r2SCAN+rVV10, against HSE06's band edges gives an Ag-for-Cd substitution in monoclinic ordered Mg0.5Cd0.5Te0.25Se0.75 in C2 an E_A − E_V of 1.03 eV, a depth ΔE of the deepest defect level from the closer of E_c and E_v of 1.03 eV, a defect luminescence band maximum of 1.11 eV and a defect capture barrier E_b (classical) of 1.30 eV.